Simulation summary

Task: estimate the EAM (force field) result for tetragonal Pt3Ni2Au [P4/mmm].
Answer: lowest optical phonon frequency at Γ (imaginary shown as negative) 52.21 cm⁻¹